DFT results

Within PBEsol, SrMnIn2 [P4/nmm] is found to have a unit cell volume (8 atoms) of 219.0 Å³. Br5Cs2Ir [P4/mmm, No. 123] was studied in r2SCAN, where its unit cell volume equals 303.2 Å³ and its number of atoms in the cell equals 8. diamond-cubic Ge [Fd-3m] was studied in PBEsol, where its unit cell volume equals 182.5 Å³ and its number of atoms in the cell equals 8. KCuO [I4/mmm] was studied in PBE+D3(BJ), where its unit cell volume (24 atoms) equals 468.3 Å³ and its volume per atom equals 19.51 Å³. Within SCAN+rVV10, barium diazide [P2_1/m, No. 11] is found to have a unit cell volume of 221.2 Å³, a number of formula units Z of 2 and a volume per atom of 15.80 Å³. double perovskite Ca2LuO6Sb was studied in PBE, where its unit cell volume (20 atoms) equals 263.4 Å³. As2BaTi [P6_3/mmc, No. 194] was studied in r2SCAN, where its unit cell volume equals 197.2 Å³, its number of formula units Z equals 2 and its volume per atom equals 24.65 Å³. Within r2SCAN, Ru4Ti3Zr [Im-3m, No. 229] is found to have a unit cell volume of 242.9 Å³, a number of formula units Z of 2 and a volume per atom of 15.18 Å³. CrPt4V3 [I4/mmm, No. 139] was studied in r2SCAN (remark: doubtful), where its unit cell volume (16 atoms) equals 228.5 Å³ and its volume per atom equals 14.28 Å³. Within r2SCAN, Sc5Se2Si2 [Cmce, No. 64] is found to have a unit cell volume (Z = 4) of 694.8 Å³. Cd5PbS6 [Cm, No. 8] was studied in PBE, where its unit cell volume equals 662.6 Å³, its number of formula units Z equals 2 and its volume per atom equals 27.61 Å³. Within r2SCAN+rVV10, Ba2EuO3 [Cmcm, No. 63] is found to have a unit cell volume of 448.1 Å³, a number of formula units Z of 4 and a volume per atom of 18.67 Å³. Within r2SCAN, Al3Ga2N6Na3 [P-6, No. 174] is found to have a unit cell volume of 169.9 Å³ and a number of atoms in the cell of 14. AgInZr [P6_3/mmc, No. 194] was studied in r2SCAN, where its unit cell volume equals 122.6 Å³ and its number of formula units Z equals 2. Within r2SCAN, HfIn2TiZr8 [C2/m, No. 12] is found to have a unit cell volume of 533.5 Å³, a number of formula units Z of 2 and a volume per atom of 22.23 Å³. PbSb2O6-type calcium metaantimonate was studied in PET-OMAD-S (machine-learned potential), where its unit cell volume (9 atoms) equals 120.8 Å³.